DFT results

FrCuUTe3 (Cmcm, #63) by r2SCAN+rVV10 => energy above hull (E_hull) 0.0 meV/atom, crystal density 7.06 g/cm^3, formation energy per atom including spin-orbit coupling -0.947 eV atom⁻¹
Sr3Sc2Ge3O12 garnet by r²SCAN => energy above hull (E_hull) 0.0 meV/atom, cohesive energy of the solid 5.86 eV atom⁻¹, crystal density 4.82 g/cm^3